Simulation summary

GaAl3P2As2 [R3m] by r2SCANh → volume of the conventional unit cell (hexagonal axes) 516.8 Å³, number of formula units Z 3, volume per atom 21.53 Å³
rocksalt hafnium nitride [Fm-3m] by PBE → unit cell volume 94.13 Å³, number of atoms in the cell 8, volume per atom 11.77 Å³
LaPt4In [F-43m] by MACE-MPA-0 (machine-learned potential) → unit cell volume 464.9 Å³, number of atoms in the cell 24
Ni5Co3Cu3 [Cm] by EAM (force field) → unit-cell volume 246.2 Å³, number of atoms in the cell 22
LaTi2Si2N [I4/mmm] by PBEsol → volume of the conventional unit cell 204.2 Å³, number of formula units Z 2, volume per atom 17.01 Å³
BiSF [Pnma] by r2SCAN+rVV10 → volume of the unit cell (Z = 4) 227.2 Å³, volume per atom 18.93 Å³
Rb2Na4Co2O5 [P42/mnm] by r2SCAN+rVV10 → cell volume V 408.5 Å³, number of atoms in the cell 26
Y2ScInN4 [Cmmm] by r2SCAN → volume of the unit cell (16 atoms) 215.3 Å³
ScZnRhO4 [Imma] by MACE-MPA-0 (machine-learned potential) → unit cell volume (28 atoms) 329.6 Å³, volume per atom 11.77 Å³
CdAuP [P63/mmc] by SCAN → volume of the unit cell (Z = 2) 117.1 Å³
Ga4SnSb2Se [I-42m] by r2SCAN+rVV10 → cell volume V 439.5 Å³, number of atoms in the cell 16
NbTe3 [Cmcm] by r2SCAN+rVV10 → unit cell volume (Z = 4) 442.6 Å³, volume per atom 27.66 Å³
IrTaO4 [I41md] by SevenNet-0 (machine-learned potential) → unit cell volume (Z = 4) 281.3 Å³
AlGa3S6 [P1] by WC → unit cell volume 214.5 Å³, number of formula units Z 1, volume per atom 21.45 Å³
hemusite (Cu6SnMoS8) by r2SCAN → conventional cell volume 1257 Å³, number of atoms in the cell 64
Sc6Ag5Sn [Immm] by r2SCAN → conventional cell volume (Z = 2) 489.4 Å³, volume per atom 20.39 Å³
MgCrO3 [Cmcm] by SevenNet-0 (machine-learned potential) → volume of the unit cell (20 atoms) 288.5 Å³
TiTaAl [P63/mmc] by MS2 → volume of the conventional unit cell 98.35 Å³, number of atoms in the cell 6
Na3VB6O13 [P212121] by rVV10 → unit cell volume 983.5 Å³, number of atoms in the cell 92
LiAuO2 [C2/c] by PBE → volume of the conventional unit cell (Z = 4) 218.4 Å³
Hf2V2GeSi [P4mm] by SevenNet-l3i5 (machine-learned potential) → unit-cell volume 98.08 Å³, number of formula units Z 1, volume per atom 16.35 Å³
MgGeO3 [R3c] by HSE06 → unit cell volume (hexagonal axes) 282.0 Å³, number of formula units Z 6, volume per atom 9.400 Å³
Ag4CuPdIn2 [Pmm2] by vdW-DF-C09 → cell volume V (8 atoms) 136.0 Å³
YB2C2 [I4/mcm] by r2SCAN → cell volume V 204.7 Å³, number of atoms in the cell 20, volume per atom 10.24 Å³